Calculated properties

Calculations on Cd₂KCsAs₂ (P3m1) with DFT (PBEsol) yield a unit cell volume (6 atoms) of 208.4 Å³. Calculations on VMnN (P4/nmm) with r2SCAN meta-GGA yield a unit cell volume (6 atoms) of 61.56 Å³. Calculations on Nb₃TiPS₅ (P2₁) with r2SCAN meta-GGA yield a unit cell volume of 360.4 Å³ and a number of atoms in the cell of 20. With SCAN+rVV10, we obtain for RbCoF6 (R-3m) a unit cell volume (hexagonal axes, 24 atoms) of 336.8 Å³ and a volume per atom of 14.03 Å³. With r2SCAN meta-GGA, we obtain for CdPbF6 (R-3) a unit cell volume (hexagonal axes, Z = 3) of 374.5 Å³. Calculations on rock salt LuSe (Fm3̄m) with SOGGA yield a unit cell volume (8 atoms) of 169.9 Å³. With r2SCAN+rVV10, we obtain for Cs3NdHo2Se6 (C2/m) a unit cell volume of 776.6 Å³, a number of atoms in the cell of 24 and a volume per atom of 32.36 Å³. With r2SCAN meta-GGA, we obtain for RhFe₅Hf₆ (Immm) a unit cell volume (Z = 2) of 379.4 Å³. Calculations on CrMoC₂Se₂ (P2/m) with DFT-LDA yield a unit cell volume (6 atoms) of 83.56 Å³. With r2SCAN meta-GGA, we obtain for AlNiBaSi₂ (P4₂/mmc) a unit cell volume (10 atoms) of 192.2 Å³. Calculations on GeSi2 (P3m1) with DFT (PBEsol) yield a unit cell volume of 125.0 Å³ and a number of atoms in the cell of 6. Calculations on orthorhombic WP with r2SCAN meta-GGA yield a unit cell volume of 116.4 Å³, a number of atoms in the cell of 8 and a volume per atom of 14.55 Å³. With r2SCAN meta-GGA, we obtain for Sn3GeO8 (C2/c) a unit cell volume of 533.8 Å³, a number of formula units Z of 4 and a volume per atom of 11.12 Å³. With SevenNet-0 (machine-learned potential), we obtain for CuAl₅Ag (P6̄m2) a unit cell volume (14 atoms) of 223.4 Å³. Calculations on half-Heusler LiZnAs (F-43m) with r2SCAN meta-GGA yield a unit cell volume (12 atoms) of 205.9 Å³. With MACE-MPA-0 (machine-learned potential), we obtain for AlB2-type YB₂ a unit cell volume of 35.85 Å³ and a number of atoms in the cell of 3. With r2SCAN meta-GGA, we obtain for Pt₂Si (Fm3̄m) a unit cell volume (Z = 4) of 184.8 Å³. With PET-OMat-S (machine-learned potential), we obtain for Sc6SbSe5 (C2/m) a unit cell volume (Z = 2) of 513.8 Å³ and a volume per atom of 21.41 Å³. With HSE12, we obtain for CrB-type YSi (Cmcm) a unit cell volume (Z = 4) of 172.0 Å³. With HSEsol, we obtain for HfZr2Pd4Ge2Si2 (Immm) a unit cell volume (22 atoms) of 351.9 Å³. With PET-OMat-S (machine-learned potential), we obtain for ZnCu₆ (C2/m) a unit cell volume of 169.6 Å³ and a number of atoms in the cell of 14. With SevenNet-0 (machine-learned potential), we obtain for LiF (Pm3̄m) a unit cell volume (Z = 1) of 16.70 Å³ and a volume per atom of 8.351 Å³. With r2SCAN meta-GGA, we obtain for Mg₂Na₂PAs (P4mm) a unit cell volume of 131.6 Å³ and a number of formula units Z of 1. Calculations on Heusler SnTiRu₂ (Fm3̄m) with MACE-MPA-0 (a learned potential that was trained on PBE), at its own relaxed structure and not DFT's yield a unit cell volume of 244.3 Å³, a number of formula units Z of 4 and a volume per atom of 15.27 Å³.